First-principles data

When ScTiSnN (P63mc) is calculated with DFT (r2SCAN), the Sc 3d PDOS at EF (states/eV/Sc atom) is 0.47, the Ti 3d PDOS at EF (states/eV/Ti atom) is 0.96, the Sn 5s PDOS at EF (states/eV/Sn atom) is 0.029, the Sn 5p PDOS at EF (states/eV/Sn atom) is 0.23 and the N 2p PDOS at EF (states/eV/N atom) is 0.052.
We ran DFT (r2SCAN) on MgRhAuZn (F-43m) and found that its Rh 4d PDOS at EF (states/eV/Rh atom) is 1.01, its Au 5d PDOS at EF (states/eV/Au atom) is 0.15 and its Zn 3d PDOS at EF (states/eV/Zn atom) is 0.008.
We ran DFT (r2SCAN) on La2Rh2Ga (C2/c) and found that its La 5d PDOS at EF (states/eV/La atom) is 0.48, its La 4f PDOS at EF (states/eV/La atom) is 0.054, its Rh 4d PDOS at EF (states/eV/Rh atom) is 0.27, its Ga 4s PDOS at EF (states/eV/Ga atom) is 0.030 and its Ga 4p PDOS at EF (states/eV/Ga atom) is 0.37.
We ran DFT (r2SCAN) on LaYbOs2Si2 (P4mm) and found that its La 5d PDOS at EF (states/eV/La atom) is 0.88, its La 4f PDOS at EF (states/eV/La atom) is 0.096, its Yb 5d PDOS at EF (states/eV/Yb atom) is 0.76, its Yb 4f PDOS at EF (states/eV/Yb atom) is 0.87, its Os 5d PDOS at EF (states/eV/Os atom) is 0.51 and its Si 3p PDOS at EF (states/eV/Si atom) is 0.23.
We ran DFT (r2SCAN) on Fe2RhIr3 (Cmcm) and found that its Fe 3d PDOS at EF (states/eV/Fe atom) is 0.58, its Rh 4d PDOS at EF (states/eV/Rh atom) is 0.60 and its Ir 5d PDOS at EF (states/eV/Ir atom) is 0.43.
When Th2Co (C2/m) is calculated with DFT (r2SCAN), the Th 6d PDOS at EF (states/eV/Th atom) is 0.66, the Th 5f PDOS at EF (states/eV/Th atom) is 0.28 and the Co 3d PDOS at EF (states/eV/Co atom) is 0.45.
When Sc4FePt3 (P4/mmm) is calculated with DFT (r2SCAN), the Sc 3d PDOS at EF (states/eV/Sc atom) is 0.48, the Fe 3d PDOS at EF (states/eV/Fe atom) is 1.77 and the Pt 5d PDOS at EF (states/eV/Pt atom) is 0.19.
When Sc5GaGe2 (I4/mcm) is calculated with DFT (r2SCAN), the Sc 3d PDOS at EF (states/eV/Sc atom) is 0.60, the Ga 4s PDOS at EF (states/eV/Ga atom) is 0.002, the Ga 4p PDOS at EF (states/eV/Ga atom) is 0.13, the Ge 4s PDOS at EF (states/eV/Ge atom) is 0.011 and the Ge 4p PDOS at EF (states/eV/Ge atom) is 0.12.
When Ti3Al5 (Pmmm) is calculated with DFT (r2SCAN), the Ti 3d PDOS at EF (states/eV/Ti atom) is 1.04 and the Al 3p PDOS at EF (states/eV/Al atom) is 0.13.
When Pt8Ga3Ge (Pm) is calculated with DFT (r2SCAN), the Pt 5d PDOS at EF (states/eV/Pt atom) is 0.30, the Ga 4s PDOS at EF (states/eV/Ga atom) is 0.039, the Ga 4p PDOS at EF (states/eV/Ga atom) is 0.21, the Ge 4s PDOS at EF (states/eV/Ge atom) is 0.045 and the Ge 4p PDOS at EF (states/eV/Ge atom) is 0.24.
When ScAg4 (I4/mmm) is calculated with DFT (r2SCAN), the Sc 3d PDOS at EF (states/eV/Sc atom) is 0.66 and the Ag 4d PDOS at EF (states/eV/Ag atom) is 0.030.
When Hf4InAlC2 (P-6m2) is calculated with DFT (r2SCAN), the Hf 5d PDOS at EF (states/eV/Hf atom) is 0.39, the In 5s PDOS at EF (states/eV/In atom) is 0.028, the In 5p PDOS at EF (states/eV/In atom) is 0.11, the Al 3p PDOS at EF (states/eV/Al atom) is 0.12 and the C 2p PDOS at EF (states/eV/C atom) is 0.031.
We ran DFT (r2SCAN) on Ba3Au3O (C2/m) and found that its Ba 5d PDOS at EF (states/eV/Ba atom) is 0.73, its Au 5d PDOS at EF (states/eV/Au atom) is 0.038 and its O 2p PDOS at EF (states/eV/O atom) is 0.082.
When Ti4Ru5Al (P4/mmm) is calculated with DFT (r2SCAN), the Ti 3d PDOS at EF (states/eV/Ti atom) is 0.18, the Ru 4d PDOS at EF (states/eV/Ru atom) is 0.13 and the Al 3p PDOS at EF (states/eV/Al atom) is 0.17.
We ran DFT (r2SCAN) on ScRu2Al10 (Cmcm) and found that its Sc 3d PDOS at EF (states/eV/Sc atom) is 0.68, its Ru 4d PDOS at EF (states/eV/Ru atom) is 0.28 and its Al 3p PDOS at EF (states/eV/Al atom) is 0.19.
We ran DFT (r2SCAN) on ZrNbZn4 (F-43m) and found that its Zr 4d PDOS at EF (states/eV/Zr atom) is 0.75, its Nb 4d PDOS at EF (states/eV/Nb atom) is 1.25 and its Zn 3d PDOS at EF (states/eV/Zn atom) is 0.014.